Computed values

When NiAl₂ in I4/mmm, No. 139 is calculated with r2SCAN, the unit cell volume is 78.31 Å³, the number of formula units Z is 2 and the volume per atom is 13.05 Å³.

When strontium dicarbide-I is calculated with MACE-MPA-0 (machine-learned potential), the cell volume V is 113.5 Å³ and the number of formula units Z is 2.